Computed values

crystal  symmetry  system  method  remark  result  observed
AlAuSe₂  P4₂/m, tetragonal  -  r2SCAN+rVV10  -  bulk modulus K 19 GPa  -
Eu₂PBr  R-3m, rhombohedral  -  r2SCAN+rVV10  -  avg. Bader charge (Eu) 1.39 e; avg. Bader charge (P) -1.90 e; avg. Bader charge (Br) -0.87 e  -
Ni₃Sr₂F₁₀  C2/m, monoclinic  -  r2SCAN+U  -  elastic constant C46 6.8 GPa  -
CaKH₃  Pnma, orthorhombic  -  DFT (r2SCAN)  -  electron effective mass along [001] 0.50 m0; electron m* (∥ a) 0.53 m0; electron m* (∥ b) 0.88 m0  -
ordered ZnSn₀.₅Si₀.₅P₂  I-4, tetragonal  Zn antisite on the Sn site (ZnSn), defect formation energy minimized over growth conditions  r2SCAN with HSE06 band edges  further charges may be stable  defect formation energy at the valence band maximum (q = 0) 1.80 eV; defect formation energy at the valence band maximum (q = -1) 1.96 eV; defect formation energy at the valence band maximum (q = -2) 2.48 eV  -
BiLuO₂  R-3m, rhombohedral  electrons as charge carriers  HSE06+SOC  -  peak thermoelectric power factor per relaxation time at 300 K 0.88 ×10¹⁰ W/(m K² s); peak thermoelectric power factor per relaxation time at 600 K 0.088 ×10¹⁰ W/(m K² s); peak thermoelectric power factor per relaxation time at 900 K 0.21 ×10¹⁰ W/(m K² s)  -
Ru2VSi  Fm-3m  -  DFT-PBEsol  -  formation energy per atom -0.6 eV per atom  -
NaAsSe₂  R-3m, rhombohedral  -  vdW-DF-cx  -  elastic constant C33 59.67 GPa; elastic constant C44 25.83 GPa; νH 0.234; longitudinal acoustic velocity (polycrystalline average) 4.116 km s⁻¹; vt (polycrystal) 2.424 km s⁻¹; elastic Debye temperature θD 278.4 K  -
BiIn₂LiS₂  I-4m2, tetragonal  -  vdW-DF-cx  -  formation energy per atom -0.6 eV per atom  -
Cu₂Ni₃Ru₂  R3m, rhombohedral  (11-20) surface, 6.4 Å thick film  DFT-PBEsol  -  magnetization M 0.2 μ_B/atom  -
Tc₂ReSe₄  P1, triclinic  -  DFT (r2SCAN)  -  plasma frequency 0.45 eV; RMS Fermi velocity 1.18 ×10⁵ m/s; ρ·λ 313 ×10⁻¹⁶ Ω m²; lowest plasma frequency ωp 0.34 eV; highest plasma frequency ωp in any direction 0.52 eV; figure of merit ρλ along the optimal transport axis 248 ×10⁻¹⁶ Ω m²  -
NaRbO  P4/nmm, tetragonal  (100) surface, 10.1 Å thick film  BLYP+D3(BJ)  -  surface EA 0.4 eV  -
CoCe₂RaS₅  I4/mcm, tetragonal  -  DFT (r2SCAN)  -  atomic volume 24 Å³/atom  -
ZnSrS₂  Cmc2₁, orthorhombic  -  DFT (r2SCAN)  -  magnetization M 0.0 μ_B/atom  -
Nb₄TiTe₈  P6₃/mmc, hexagonal  double counting: fixed, bands: r2scan, kelvin: 600  r2SCAN+DMFT at 600 K with a fixed double counting, paramagnetic  -  band gap of the paramagnetic state from DMFT 0.0 eV; maximum persistent local magnetic moment along one axis in the paramagnetic state (DMFT) 0.69 Bohr magnetons; largest instantaneous local magnetic moment along one axis from DMFT 1.74 Bohr magnetons  -
Mg3InGaO6  R3m  -  hybrid DFT (HSE06)  doubtful  directional harmonic mean hole mass ⟨1/mh*⟩⁻¹ 2.093 m0  -
CaLaGaGe  Amm2  -  DFT (r2SCAN)  -  La 5d orbital occupancy per atom 2.2; centroid of the occupied La 5d PDOS (EF = 0) -1.90 eV; La 4f orbital occupancy per atom 0.1; centroid of the occupied La 4f PDOS (EF = 0) -1.47 eV; Ga 4s orbital occupancy per atom 1.3; centroid of the occupied Ga 4s PDOS (EF = 0) -5.93 eV  -
C28H24N2O2S  C2  -  r2SCAN+rVV10  -  elastic constant C44 6.2 GPa; elastic constant C55 6.1 GPa; elastic constant C66 1.0 GPa; elastic constant C15 3.1 GPa; elastic constant C25 -0.8 GPa; elastic constant C35 -3.7 GPa  -
Sr4GaON3  Pbca  -  DFT (r2SCAN)  -  gallium electric field gradient (Vzz) 21.6 ×10²¹ V/m²; quadrupole asymmetry parameter for gallium 0.18; size of the Ga NMR quadrupolar coupling CQ 89.2 MHz; highest-frequency Ga NQR line 44.9 MHz; oxygen electric field gradient (Vzz) -2.11 ×10²¹ V/m²; quadrupole asymmetry parameter for oxygen 0.15  -
zinc-blende aluminum nitride  -  under biaxial strain of +1.5% in the (001) plane  DSH  -  calculated Eg 5.2 eV  unstrained AlN (zincblende, F-43m): band gap = 5.34 eV
ThGaAl  P-6m2  -  DFT (r2SCAN)  -  450 nm reflectance 54 %; 550 nm reflectance 54 %; 633 nm reflectance 60 %; 650 nm reflectance 60 %  -
InZr₂N  P6₃/mmc, hexagonal  under biaxial strain of -0.75% in the (0001) plane  PET-OMat-S (machine-learned potential)  -  minimum optical phonon frequency ω_min at the Γ point (imaginary modes negative) 61.05 1/cm  -
ZrCo6Al5  Cmmm  -  DFT (r2SCAN)  -  Zr 4d contribution to N(EF) in states per eV per Zr atom 0.21; Co 3d contribution to N(EF) in states per eV per Co atom 0.29; Al 3p contribution to N(EF) in states per eV per Al atom 0.13  -
2H delafossite copper(I) aluminate  -  Cu 2p, reference: copper, in space group 225  DFT (r2SCAN)  -  core-electron binding energy (CEBE) measured from the VB top 932.42 eV; BE shift -0.28 eV; initial-state contribution to the core-level shift -1.29 eV; BE shift due to core-hole screening 1.01 eV  -